Calculations on orthorhombic Sr2InPuS5 (space group Cmc2_1) with r²SCAN+rVV10 yield a mean atomic volume of 24.5 A^3/atom.
With r²SCAN, we obtain for tetragonal Ba2GdO4 (space group I4/mmm) (remark: metallic, and in good metals electrons carry most of the heat) a B/G of 2.08, a speed of longitudinal sound waves of 4.78 km/s, a transverse sound velocity of 2.59 km/s, an average speed of sound of 2.89 km/s, a θ_D of 325 K and a κ_min of 0.79 W/(m K).
With r²SCAN with HSE06's shift, we obtain for melt-quenched amorphous Si0.51B0.32Al0.17O1.528N0.151 (remark: a learned potential made the glass) a theoretical Tauc bandgap E_g of 6.659 eV and a refractive index n at λ = 633 nm of 1.530.
Calculations on rhombohedral TlPb4Sb3O13 (space group R3m) with HSE06 yield a theoretical electronic band gap of 2.32 eV.
Calculations on hole transport in rhombohedral AgCoS2 (space group R-3m) with r²SCAN + spin-orbit coupling (remark: The undoped crystal's own electrons and holes change the coefficient by 10 μV/K or more up to 10¹⁹ per cm³ at 600 K and up to 10²⁰ at 900 K, and the second set's often at heavier doping and lower temperature too. Those values, of which some even have their sign reversed, hang on the gap, and on giving electrons and holes the same relaxation time. r2SCAN usually makes a gap too narrow. HSE06 gives these bands a gap of 1.23 eV) yield a Seebeck coefficient S at T = 300 K and doping concentration 1e+18 cm⁻³ of 623 μV K⁻¹, a Seebeck coefficient S at T = 300 K and doping concentration 1e+19 cm⁻³ of 426 μV K⁻¹, a Seebeck coefficient S at T = 300 K and doping concentration 1e+20 cm⁻³ of 238 μV K⁻¹ and a Seebeck coefficient S at T = 300 K and doping concentration 1e+21 cm⁻³ of 86 μV K⁻¹.
Calculations on Sc2FeAl3 (space group R-3m) with r²SCAN yield an average interband ε₂ between 800 and 2500 nm of 26.
With r²SCAN+rVV10 shifted to the HSE06 gap, we obtain for CaPb2S3 (space group Immm) a theoretical excess of the optical onset over the energy gap of 0.31 eV, a photon energy at which the direct absorption coefficient reaches 10 μm⁻¹ of 2.57 eV, a direct contribution to the absorption coefficient at 589 nm of 1.5 per μm and a η_max of an ideal 0.5 μm thick solar cell (direct transitions only) of 17.6 %.
With r²SCAN, we obtain for CsTl2TaO4 (space group Imm2) a closest Ta–O contact distance of 1.85 Å, a closest Tl–O contact distance of 2.42 Å and a closest Cs–O contact distance of 3.00 Å.
With SevenNet-0 (machine-learned potential), we obtain for tetragonal Os2MnCoSn8 (space group P422) (1/1 superlattice) a heat of formation of -0.03 eV per atom.
Calculations on Y6Se3S2 (space group R-3m) with r²SCAN yield a theoretical electronic band gap of 0.00 eV.
Calculations on hexagonal Sr2ZnCuAs2 (space group P-6m2) with BLYP yield an electronic DOS in a window of about ±0.2 eV centered on the Fermi energy of 0.566 states/eV per atom.
Calculations on orthorhombic Ta6Mo5Pt (space group Immm) with r²SCAN yield a 400–700 nm absorption cross section per volume of a sphere in water in the small-particle limit of 11 μm²/μm³ and a 700–1350 nm absorption cross section per volume of a sphere in water in the small-particle limit of 3.7 μm²/μm³.
Calculations on tetragonal Hf3Ru2Cu (space group P4/mmm) with PBEsol yield a lowest zone-center optical phonon frequency (negative if imaginary) of 69.06 cm-1, a phonon contribution to the c-axis resistivity at 300 K of 33.18 uOhm cm and a mean free path of electrons at 300 K of 9.395 nm.
Calculations on Al vacancy in LiAlSi2O6 (space group C2/c) (in the growth that favours it most) with r²SCAN with HSE06 band edges yield an E_form (E_F at midgap) of 2.30 eV.
With r²SCAN+U, we obtain for orthorhombic Cs4BiFeO6 (space group Amm2) a mean atomic volume of 21.2 A^3/atom.
Calculations on trigonal CaYGa2Al2 (space group P-3m1) with r²SCAN yield a free-carrier plasma energy without interband screening of 3.54 eV, a lowest of the three principal unscreened plasma energies of 2.48 eV, an energy of the lowest plasmon mode of 13.29 eV, an α_s (opaque sample) of 50 %, a fraction of daylight transmitted by a 10-nm-thick film of 33 % and a width of the hyperbolic frequency range of 0.00 eV.
With r²SCAN, we obtain for tetragonal Ca2Ag3InAl4 (space group P-4m2) a free-carrier plasma frequency of 5.70 eV, a v_F,rms of 8.13 ×10⁵ m/s, a product of resistivity and mean free path of 12.5 ×10⁻¹⁶ Ω m², an ω_p,min of 5.07 eV, a maximum plasma frequency of 5.99 eV and a ρ_0λ along the best axis of 11.1 ×10⁻¹⁶ Ω m².
With HSE06, we obtain for orthorhombic Sc3CuGaAl2Ge2 (space group Amm2) an electronic DOS in a window of about ±0.2 eV centered on the Fermi energy of 0.379 states/eV per atom.
Calculations on CaCu2Zn (space group P63/mmc) with r²SCAN yield a free-carrier plasma frequency of 6.51 eV, a v_F,rms of 8.57 ×10⁵ m/s, a product of resistivity and mean free path of 10.6 ×10⁻¹⁶ Ω m², an ω_p,min of 4.32 eV, a maximum plasma frequency of 7.36 eV and a ρ_0λ along the best axis of 8.60 ×10⁻¹⁶ Ω m².
With HSE06, we obtain for v_Si–v_Si in zincblende Si0.5Ge0.5 (chemically ordered alloy) (remark: v_Si–v_Si(+1) can rearrange into a lower defect; v_Si–v_Si can rearrange into a lower defect) a complex binding energy (energy cost of separating the pair) for (v_Si-v_Si)⁺¹ formed from v_Si⁰ + v_Si⁺¹ of 0.88 eV.
Calculations on orthorhombic Na3Sr2EuBiSb2 (space group Amm2) with r²SCAN+rVV10 yield a centre of gravity of the occupied Bi 6p states with respect to the top of the valence band of -2.03 eV, a Sb 5s orbital occupancy per atom of 1.7, a centre of gravity of the occupied Sb 5s states with respect to the top of the valence band of -8.96 eV, a Sb 5p orbital occupancy per atom of 4.6 and a centre of gravity of the occupied Sb 5p states with respect to the top of the valence band of -2.07 eV.
Calculations on orthorhombic YPdScSe3 (space group Cmcm) with r²SCAN yield an average volume of yttrium atoms by Bader partitioning of 15.3 Å3, an average volume of palladium atoms by Bader partitioning of 19.5 Å3, an average volume of scandium atoms by Bader partitioning of 11.0 Å3 and an average volume of selenium atoms by Bader partitioning of 26.8 Å3.
Calculations on trigonal LiPF (space group P-3m1) with HSE06 yield a theoretical electronic band gap of 2.74 eV.
Calculations on monoclinic C3H8INO2 (space group P2_1/c) with r²SCAN+rVV10 yield a ΔE(VB1–VB2) of 0.00 eV.
Calculations on Gd3O2F4 (space group I4/mmm) with r²SCAN yield a second-order elastic constant C13 of 102.3 GPa, a second-order elastic constant C33 of 295.7 GPa, a second-order elastic constant C44 of 79.04 GPa, a largest local spin magnetic moment μ_spin of 7.133 μ_B, a Poisson's ratio (Voigt–Reuss–Hill average) of 0.280 and a polycrystalline P-wave velocity of 5.281 km/s.
With HSE06, we obtain for Co on Ta's site in amorphous Ta2O5 (remark: this method failed its lab check; a learned potential made the glass; often metastable; the carrier often lies away from the defect) a CTL standard deviation across sites, (-3/-4), relative to E_VBM of 0.18 eV.
With r²SCAN, we obtain for orthorhombic ordered Ba1.5Sr1.5Ge2 (space group Amm2) a fractional change in magnetic moment per fractional change in volume of 0.24 and a B of 30.0 GPa.
Calculations on trigonal TiTaNb (space group P3m1) with r²SCAN yield a single-crystal elastic constant C11 of 233 GPa, a single-crystal elastic constant C12 of 141 GPa, a single-crystal elastic constant C13 of 104 GPa, a single-crystal elastic constant C33 of 218 GPa and a single-crystal elastic constant C44 of 48.3 GPa.
Calculations on trigonal BiFeSbO6 (space group P-3) (at a temperature of 300 K) with r²SCAN+U yield a median heat-carrier MFP of 68 nm, a v_median of heat-carrying phonons of 2.8 km/s and a median lifetime of heat-carrying phonons of 21 ps.
Calculations on cubic KRbNaInF6 (space group F-43m) with r²SCAN yield a lowest zone-center optical phonon frequency (negative if imaginary) of -52.66 cm-1.
With PBEsol, we obtain for monoclinic In2HgTe2 (space group P2_1/m) an electronic DOS in a window of about ±0.2 eV centered on the Fermi energy of 0.379 states/eV per atom.
With r²SCAN, we obtain for tetragonal Ba2Au3AlGe4 (space group P-4m2) a magnitude of the Al quadrupole coupling constant of 5.65 MHz and a highest-frequency Al NQR line of 1.70 MHz.